Computed values

- Pu₂Rb₂Se₆Sn (space group C2/m, #12): r²SCAN+rVV10 nearest-neighbour Sn–Se distance 2.72 Å, nearest-neighbour Pu–Se distance 2.91 Å, nearest-neighbour Rb–Se distance 3.43 Å
- Mo₂NbTaW₄ (space group P4̄m2, #115): r²SCAN nearest-neighbour Nb–Mo distance 2.76 Å, nearest-neighbour Nb–W distance 2.76 Å, nearest-neighbour Ta–Mo distance 2.76 Å, nearest-neighbour W–Mo distance 2.76 Å, W–W nearest-neighbor distance 2.76 Å